- Na5LiMn2(CO3)2(PO4)2 (space group Pm): r2SCAN+U shifted to the HSE06 gap long-wavelength index of refraction 1.58, optical permittivity ε_opt 2.49, 589 nm refractive index 1.59, long-wavelength refractive-index anisotropy 0.072, optical anisotropy Δn (589 nm) 0.075, Abbe number (ν_d) 63
- KPuGeO5 (space group C2/c, no. 15): r2SCAN shifted to the HSE06 gap long-wavelength index of refraction 2.00, optical permittivity ε_opt 3.99, 589 nm refractive index 2.13, long-wavelength refractive-index anisotropy 0.183, optical anisotropy Δn (589 nm) 0.281, direct optical absorption onset E_onset at 1 μm⁻¹ 2.41 eV